Calculations on AgMg$_{2}$InTe$_{4}$ (silver magnesium indium telluride) (I$\bar{4}$2m) with r²SCAN yield a (∂E$_{g}$/∂T)_V at 300 K of -0.51 meV/K, an electron-phonon zero-point renormalization of the band gap (fixed lattice) of -56 meV and a phonon-induced band gap shift at 300 K (fixed lattice, including zero-point motion) of -179 meV.